Computed values

GGA-PBEsol gives MgZnO2 [R3m] (+3.6% biaxial strain in the (10-10) plane, other dimensions held) an E_strain of 24.84 meV/atom and an average of the two in-plane principal stresses (tension taken as positive) of 9.430 GPa.

GGA-PBEsol predicts that CoSn4 [P4/nbm] (+0.5% biaxial strain in the (001) plane) has a strain perpendicular to the (001) plane of -0.186 %.

r²SCAN gives Nd3BeCrS7 [P63] (temp. 300 K) a phonon frequency at which cumulative κ_lat reaches 50% of the total of 39 cm^-1 and a phonon frequency at which cumulative κ_lat reaches 90% of the total of 153 cm^-1.

r2SCAN+rVV10 predicts that Gd2PoS2 [P-3m1] has an E_hull of 0.0 meV/atom, a cohesive energy Ec of 5.47 eV atom⁻¹, a mass per unit volume of 7.05 g/cm^3 and a DFT+SOC formation energy of -1.993 eV atom⁻¹.